Calculated properties

[r2SCAN with HSE06 band edges] dolomite calcium magnesium carbonate, oxygen vacancy, optimal growth conditions for forming the defect: energy of formation for net charge +2 with the electron chemical potential at the VBM = -2.51 eV, energy of formation for net charge +1 with the electron chemical potential at the VBM = -0.24 eV, energy of formation for net charge 0 with the electron chemical potential at the VBM = 2.48 eV, energy of formation for net charge -1 with the electron chemical potential at the VBM = 8.34 eV, energy of formation for net charge -2 with the electron chemical potential at the VBM = 15.46 eV
[r2SCAN with HSE06 band edges] orthorhombic potassium copper zirconium sulfide (KCuZrS3) [Cmcm], fluorine substitutional on sulfur, 8f (0, 0.38, 0.55), growth conditions giving the lowest defect formation energy (remark: further charges may be stable): energy of formation for net charge +1 with the electron chemical potential at the VBM = 0.04 eV
[r2SCAN+rVV10 with HSE06 band edges] perovskite BaZrS3 [Pnma], interstitial S, in the growth that favours it most (remark: further charges may be stable): energy of formation for net charge -2 with the electron chemical potential at the VBM = 5.13 eV
[r2SCAN with HSE06 band edges] orthorhombic MgTa2O6 (magnesium tantalate) [Pbcn], lithium substitutional on magnesium, optimal growth conditions for forming the defect (remark: further charges may be stable): energy of formation for net charge +1 with the electron chemical potential at the VBM = 3.17 eV, energy of formation for net charge 0 with the electron chemical potential at the VBM = 2.47 eV, energy of formation for net charge -1 with the electron chemical potential at the VBM = 3.36 eV
[r2SCAN with HSE06 band edges] monoclinic magnesium tantalum nitride (Mg2TaN3) [C2/m], chromium substitutional on magnesium, 2d site at (0, 0.5, 0.5), at the chemical potential limit giving the lowest defect formation energy (remark: further charges may be stable): energy of formation for net charge +4 with the electron chemical potential at the VBM = -2.93 eV, energy of formation for net charge +3 with the electron chemical potential at the VBM = -2.71 eV, energy of formation for net charge +2 with the electron chemical potential at the VBM = -2.34 eV, energy of formation for net charge +1 with the electron chemical potential at the VBM = -1.87 eV
[r2SCAN with HSE06 band edges] orthorhombic barium indium gallium oxide (Ba2InGaO5) [Imma], indium vacancy, optimal growth conditions for forming the defect: energy of formation for net charge +3 with the electron chemical potential at the VBM = 3.10 eV, energy of formation for net charge +2 with the electron chemical potential at the VBM = 3.32 eV, energy of formation for net charge 0 with the electron chemical potential at the VBM = 4.34 eV, energy of formation for net charge -1 with the electron chemical potential at the VBM = 5.19 eV, energy of formation for net charge -2 with the electron chemical potential at the VBM = 5.88 eV, energy of formation for net charge -3 with the electron chemical potential at the VBM = 6.96 eV
[r2SCAN with HSE06 band edges] 3C-silicon carbide, silicon interstitial, optimal growth conditions for forming the defect (remark: further charges may be stable): energy of formation for net charge +4 with the electron chemical potential at the VBM = 2.30 eV, energy of formation for net charge +3 with the electron chemical potential at the VBM = 3.61 eV, energy of formation for net charge +2 with the electron chemical potential at the VBM = 5.24 eV, energy of formation for net charge +1 with the electron chemical potential at the VBM = 7.40 eV, energy of formation for net charge 0 with the electron chemical potential at the VBM = 9.46 eV
[r2SCAN+rVV10 with HSE06 band edges] orthorhombic zirconium tin sulfide (ZrSnS3) [Pnma], tin vacancy, optimal growth conditions for forming the defect (remark: further charges may be stable): energy of formation for net charge +2 with the electron chemical potential at the VBM = 1.42 eV, energy of formation for net charge 0 with the electron chemical potential at the VBM = 1.81 eV, energy of formation for net charge -1 with the electron chemical potential at the VBM = 2.68 eV, energy of formation for net charge -2 with the electron chemical potential at the VBM = 2.76 eV